First-principles data

We ran DFT-PBEsol on tetragonal Al2As3Ga4P3 (P-4m2, No. 115) (uniaxial strain ∥ [100]: +1.5%) and found that its lowest ω_opt(Γ) (< 0 if imaginary) is 57.17 cm^-1.
When orthorhombic Ba2PdSr3 (Immm, No. 71) ((001)-plane biaxial strain: -0.8%) is calculated with DFT-PBEsol, the lowest ω_opt(Γ) (< 0 if imaginary) is 30.05 cm^-1.
We ran PET-OMat-S (machine-learned potential) on trigonal As2Ga3N (P3m1, No. 156) and found that its lowest ω_opt(Γ) (< 0 if imaginary) is 50.35 cm^-1.
When monoclinic Ag2SSe3SiZn (Cm, No. 8) is calculated with PET-OMAD-S (machine-learned potential), the lowest ω_opt(Γ) (< 0 if imaginary) is 40.65 cm^-1.
When CaRhF6 (R-3) is calculated with DFT-PBEsol, the lowest ω_opt(Γ) (< 0 if imaginary) is 82.02 cm^-1.
We ran HSE12 on rhombohedral Li2RbSb (R-3m, No. 166) and found that its lowest ω_opt(Γ) (< 0 if imaginary) is 41.45 cm^-1.
We ran optB88-vdW on alpha-germanium telluride (sheared by +1.5% between the [0001] and [1-100] axes) and found that its lowest ω_opt(Γ) (< 0 if imaginary) is 96.19 cm^-1.
We ran GFN1-xTB (tight binding) on rhombohedral Pb4Se2SnTe3 (R3m, No. 160) and found that its lowest ω_opt(Γ) (< 0 if imaginary) is 10.91 cm^-1.
When rhombohedral Ge2NiY (R-3m, No. 166) is calculated with HSE12, the lowest ω_opt(Γ) (< 0 if imaginary) is 143.7 cm^-1.
When triclinic F6GaPd (P-1, No. 2) is calculated with PET-MAD-S 1.6 (machine-learned potential), the lowest ω_opt(Γ) (< 0 if imaginary) is 137.9 cm^-1.
When orthorhombic BrH2I3Tl2 (Fmm2, No. 42) is calculated with PET-MAD-S 1.6 (machine-learned potential), the lowest ω_opt(Γ) (< 0 if imaginary) is 18.93 cm^-1.
We ran DFT-PBEsol on rhombohedral Na2O6SeZr (R-3, No. 148) and found that its lowest ω_opt(Γ) (< 0 if imaginary) is 71.94 cm^-1, its mean high-frequency relative permittivity is 4.543 and its zero-frequency electronic refractive index (directional average) is 2.131.